Computed values

| compound | symmetry | functional | result |
|---|---|---|---|
| Ba2PaNpO6 | Fm-3m, cubic | DFT-r2SCAN | energy above hull 48 meV/atom; cohesive energy 6.61 eV/atom; states at Fermi level 0.82 per eV per atom; unenhanced Sommerfeld coefficient 19.4 mJ/(mol K²); density 7.84 g/cm³; formation energy with spin-orbit coupling -3.425 eV/atom |
| CeYGa3 | Cmcm, orthorhombic | DFT-r2SCAN | energy above hull 0.0 meV/atom; cohesive energy 4.07 eV/atom; states at Fermi level 0.56 per eV per atom; unenhanced Sommerfeld coefficient 6.60 mJ/(mol K²); density 6.24 g/cm³ |